First-principles data

Q: What does r2SCAN+rVV10 give for monoclinic PNO₅ (space group P2₁, monoclinic)?
A: The unit-cell volume (56 atoms) is 655.8 Å³.

Task: estimate the PET-MAD-S 1.6+D3(BJ) (machine-learned potential) result for TeBr3 (space group Cm).
Answer: unit-cell volume 539.8 Å³ and number of formula units Z 4

Q: What does GFN1-xTB (tight binding) give for monoclinic GeSi₅ (space group Pm, monoclinic)?
A: The volume of the unit cell is 268.3 Å³, the number of formula units Z is 2 and the volume per atom is 22.36 Å³.

Task: estimate the SevenNet-l3i5 (machine-learned potential) result for BaSr3AsBiO (space group I4mm).
Answer: unit cell volume 445.1 Å³ and number of atoms in the cell 14

Task: estimate the r2SCAN meta-GGA result for ThRuBi (space group F-43m).
Answer: unit cell volume 312.0 Å³ and number of atoms in the cell 12

Q: What does DFT (PBEsol) give for monoclinic InGaN₂ (space group Cm, monoclinic)?
A: The conventional cell volume is 213.3 Å³, the number of atoms in the cell is 16 and the volume per atom is 13.33 Å³.

Q: What does DFT (PBEsol) give for orthorhombic Pb₈SeS₅Te₂ (space group Fmm2, orthorhombic)?
A: The unit cell volume is 1793 Å³ and the number of formula units Z is 4.

Task: estimate the r2SCAN meta-GGA result for monoclinic Ca₇Ru₁₆SiO₄₈ (space group Cm, monoclinic).
Answer: unit cell volume 1813 Å³ and number of formula units Z 2

Q: What does r2SCAN+D3(BJ) give for Mo4Se7S (space group R3m)?
A: The volume of the unit cell (hexagonal axes) is 725.1 Å³ and the number of atoms in the cell is 36.

Q: What does optB88-vdW give for cubic MgO₂?
A: The conventional cell volume is 114.7 Å³ and the number of formula units Z is 4.

Task: estimate the r2SCAN+rVV10 result for BaCuScTe3 (space group Cmcm).
Answer: volume of the conventional unit cell 695.0 Å³ and number of atoms in the cell 24

Task: estimate the r2SCAN meta-GGA result for tetragonal Ba₃ZrNb₅O₁₂ (space group P4/nmm, tetragonal).
Answer: unit cell volume 575.8 Å³ and number of atoms in the cell 42

Task: estimate the r2SCAN meta-GGA result for monoclinic Sr₃UO₂(TeO₃)₄ (space group C2/c, monoclinic).
Answer: cell volume (Z = 4) 1548 Å³ and volume per atom 17.59 Å³

Task: estimate the r2SCAN+rVV10 result for monoclinic K₁₆PbSi₇Se₈S₁₆ (space group Cm, monoclinic).
Answer: unit cell volume 2726 Å³, number of formula units Z 2 and volume per atom 28.40 Å³

Task: estimate the revPBE result for orthorhombic Mg₂GeSe₄ (space group Pnma, orthorhombic).
Answer: conventional cell volume 711.8 Å³, number of formula units Z 4 and volume per atom 25.42 Å³

Task: estimate the r2SCAN meta-GGA result for cubic RbCaF₃.
Answer: cell volume V 88.10 Å³ and number of formula units Z 1

Q: What does SevenNet-0 (machine-learned potential) give for trigonal Cd₄SeTe₃ (space group P3m1, trigonal)?
A: The unit-cell volume (8 atoms) is 278.4 Å³.

Task: estimate the optB88-vdW result for cubic Ga₄Sb₃P (space group P-43m, cubic).
Answer: cell volume 223.7 Å³ and number of formula units Z 1

Task: estimate the MACE-MPA-0 (machine-learned potential) result for tetragonal Pt₈CuAg (space group P4/m, tetragonal).
Answer: volume of the conventional unit cell 154.1 Å³ and number of formula units Z 1

Task: estimate the rev-vdW-DF2 result for ScGe2SbTe5 (space group P3m1).
Answer: unit cell volume 262.5 Å³ and number of atoms in the cell 9

Q: What does DFT (PBEsol) give for pyrochlore In₂Ge₂O₇?
A: The cell volume (88 atoms) is 930.1 Å³ and the volume per atom is 10.57 Å³.

Task: estimate the r2SCAN+U result for Mn2Cl5 (space group P21).
Answer: unit-cell volume (14 atoms) 330.8 Å³

Task: estimate the HSE06 hybrid DFT result for epsilon-In₂S₃.
Answer: unit cell volume (hexagonal axes) 663.5 Å³ and number of formula units Z 6

Q: What does PET-OMat-S+D3(BJ) (machine-learned potential) give for tetragonal MgIn₂S₄ (space group I-42m, tetragonal)?
A: The conventional cell volume (14 atoms) is 343.8 Å³.

Task: estimate the DFT-LDA result for hexagonal SiGe (space group P6₃/mmc, hexagonal).
Answer: volume of the unit cell 68.84 Å³ and number of atoms in the cell 4

Task: estimate the PET-OMAD-S (machine-learned potential) result for tetragonal MgAs₂ (space group I4₁22, tetragonal).
Answer: volume of the conventional unit cell (12 atoms) 283.8 Å³ and volume per atom 23.65 Å³

Task: estimate the r2SCAN+rVV10 result for orthorhombic Ga₂SeS₂ (space group Imm2, orthorhombic).
Answer: unit cell volume (10 atoms) 224.1 Å³

Q: What does DFT (PBEsol) give for tetragonal Sr₂Pd₃ZnGa₄ (space group P-4m2, tetragonal)?
A: The cell volume V is 195.7 Å³ and the number of formula units Z is 1.

Task: estimate the r2SCAN meta-GGA result for Sc5Ru2 (space group C2/c).
Answer: cell volume V (28 atoms) 583.2 Å³

Q: What does r2SCAN+U give for trigonal NaMgMoF₆ (space group P-31c, trigonal)?
A: The unit cell volume is 236.5 Å³ and the number of atoms in the cell is 18.

Q: What does SOGGA give for infinite-layer CaCuO₂?
A: The unit cell volume (4 atoms) is 45.81 Å³.

Q: What does r2SCAN meta-GGA give for tetragonal Cu₄Mg₇InAl₄Se₁₆ (space group P-4, tetragonal)?
A: The cell volume is 1558 Å³ and the number of atoms in the cell is 64.